Simulation summary

Calculations on Al–Si–O glass (27.7 at.% Al, 10.2 at.% Si and 62 at.% O) with r²SCAN+rVV10 (remark: a learned potential made the glass) yield a vibrational entropy at 300 K of 1.61 k_B per atom and a zero-point vibrational energy (ZPVE) of 95.2 meV/atom.